Task: estimate the N12-SX result for tetragonal Cs$_{2}$MoOBr$_{5}$ (space group I4mm).
Answer: net magnetic moment 0.11 μB/atom

Q: What does HSE06 hybrid DFT give for rhombohedral Ta$_{2}$BeCo$_{3}$ (space group R$\bar{3}$m) (constrained to the Ta$_{2}$BeNb$_{3}$ lattice)?
A: The net magnetic moment is 1.36 μB/atom.

Task: estimate the r²SCAN+rVV10 result for Sr3US7 (space group Imm2).
Answer: net magnetic moment 0.18 μB/atom

Q: What does r²SCAN+rVV10 give for MgBeSi2P4 (space group I-4)?
A: The net magnetic moment is 0.00 μB/atom.

Task: estimate the HSE06 hybrid DFT result for rhombohedral Gd$_{3}$YO$_{6}$ (space group R$\bar{3}$).
Answer: net magnetic moment 0.00 μB/atom

Q: What does r²SCAN+rVV10 give for tetragonal Cs$_{2}$NbIBr$_{5}$ (space group I4mm)?
A: The net magnetic moment is 0.11 μB/atom.

Q: What does r²SCAN+rVV10 give for CsK2CeI8 (space group P2/m, monoclinic)?
A: The net magnetic moment is 0.02 μB/atom.

Task: estimate the r2SCAN meta-GGA result for triclinic BeIn$_{2}$SiS$_{4}$ (space group P$\bar{1}$).
Answer: net magnetic moment 0.00 μB/atom

Q: What does DFT (PBEsol) give for tetragonal Mn$_{2}$FeIr$_{2}$CoGa$_{2}$ (space group P$\bar{4}$m2)?
A: The net magnetic moment is 0.89 μB/atom.

Q: What does r²SCAN+rVV10 give for RbMnUTe3 (space group P21/m)?
A: The net magnetic moment is 0.00 μB/atom.

Task: estimate the r²SCANh result for tetragonal CuRh$_{2}$O$_{4}$.
Answer: net magnetic moment 0.00 μB/atom

Task: estimate the r2SCAN meta-GGA result for orthorhombic Ni$_{14}$RhZn (space group Amm2).
Answer: net magnetic moment 0.64 μB/atom